{"compound": "Na3Pr2TmSe6", "space_group": "C2/m", "method": "r2SCAN+rVV10", "mean Na Bader volume [Å³]": 9.6, "mean Pr Bader volume [Å³]": 20.4, "mean Tm Bader volume [Å³]": 15.3, "mean Se Bader volume [Å³]": 38.5}
{"compound": "Sr2ZnGaN", "space_group": "P2_1/m", "method": "r²SCAN", "shear elastic modulus [GPa]": 19.5, "elastic modulus [GPa]": 50.9, "negative ratio of transverse to axial strain": 0.30, "mass per unit volume [g/cc]": 4.51, "bulk modulus [GPa]": 42.2, "universal anisotropy factor AU": 1.6}
{"compound": "LaY(PO4)2", "space_group": "P-3m1", "method": "r²SCAN", "shear elastic modulus [GPa]": 41.8, "elastic modulus [GPa]": 111, "negative ratio of transverse to axial strain": 0.33, "mass per unit volume [g/cc]": 4.03, "bulk modulus [GPa]": 110, "universal anisotropy factor AU": 2.8}
{"compound": "KLi4NbO5", "space_group": "P-1", "system": "interstitial oxygen", "method": "r2SCAN with HSE06 band edges", "(1−/2−) thermodynamic transition level above the valence band edge [eV]": 3.14, "(1−/2−) thermodynamic transition level below the conduction band edge [eV]": 2.46}
{"compound": "Al8C2S7O", "space_group": "Cm", "method": "r²SCAN", "atomic volume [Å3/atom]": 18.6}
{"compound": "Ti2TaAlC2", "space_group": "P6_3/mmc", "method": "r²SCAN", "normalized first moment of the occupied C 2p projected density of states about EF [eV]": -4.21}
{"compound": "Zn2GeSiAs4(001) surface", "space_group": "I-4", "system": "top layer half a layer of As, then ZnGe, from the bulk band edges", "method": "HSE", "conduction band minimum below the vacuum level [eV]": 3.98}
{"compound": "Cs3VO2S2", "space_group": "Imm2", "method": "MACE-MPA-0 (machine-learned potential)", "atomic volume [Å3/atom]": 33.0}